DFT results

formula  space group  functional  result
Ge2SiN4  #227  rSCAN  unit-cell volume 521.9 Å³; number of formula units Z 8
Ni3NbO6  #2  r2SCAN+U  unit-cell volume (Z = 4) 426.0 Å³
Pd2AuTl  #139  r²SCAN  unit-cell volume 138.2 Å³; number of formula units Z 2
KLiZnTe2  #156  optB86b-vdW  unit-cell volume (5 atoms) 146.0 Å³
LaScCu3  #63  r²SCAN  unit-cell volume 387.6 Å³; number of formula units Z 4; volume per atom 19.38 Å³
Y3RuO6  R-3  r²SCAN  unit-cell volume (hexagonal axes, 60 atoms) 781.2 Å³
Ir4Mg4AlB  #12  BEEF-vdW  unit-cell volume 322.5 Å³; number of formula units Z 2
Cs2CaMnF6  #123  PBE+U  unit-cell volume (10 atoms) 181.0 Å³
AgIn2AsSe2  #119  MS0  unit-cell volume (Z = 2) 339.5 Å³; volume per atom 28.29 Å³
Ba4SnRu3O12  #166  r²SCAN  unit-cell volume (hexagonal axes) 838.2 Å³; number of formula units Z 3
WMoN2  #156  r2SCAN+D3(BJ)-ATM  unit-cell volume 160.3 Å³; number of formula units Z 4
Cs2GeBrI5  I4mm  GGA-PBEsol  unit-cell volume (Z = 2) 711.7 Å³
MgNiFe4O8  #160  rigid-ion Morse (force field)  unit-cell volume (hexagonal axes, 42 atoms) 425.4 Å³
BiSnPS6  #146  GGA-PBEsol  unit-cell volume (hexagonal axes) 581.8 Å³; number of atoms in the cell 27; volume per atom 21.55 Å³
TlBiTi2O6  #107  r²SCAN  unit-cell volume 280.6 Å³; number of atoms in the cell 20; volume per atom 14.03 Å³
AuAlSe2  #194  PBEsol+D3  unit-cell volume (8 atoms) 177.1 Å³
KBa2O6At  #148  HISS  unit-cell volume (hexagonal axes, 30 atoms) 514.2 Å³
Cs2CaF4  I4/mmm  r²SCAN  unit-cell volume 299.9 Å³; number of atoms in the cell 14
Na3RbF4  #65  SevenNet-0 (machine-learned potential)  unit-cell volume 249.4 Å³; number of formula units Z 2
SrC2  #13  r²SCAN  unit-cell volume 409.4 Å³; number of formula units Z 8
Li3Ta2NbCo3Al3  #44  GGA-PBEsol  unit-cell volume (24 atoms) 306.2 Å³
CoIn  #221  r2SCAN+rVV10  unit-cell volume (2 atoms) 29.80 Å³
TiV3C4  #139  r²SCAN  unit-cell volume (16 atoms) 146.9 Å³
ZnWO4  #13  r2SCAN+rVV10  unit-cell volume (Z = 2) 130.1 Å³